Computed values

Compound, Symmetry, Method, Total spin moment [μB per formula unit]
Ba7Sb3O2, I4/mmm, DFT-r2SCAN, 0.00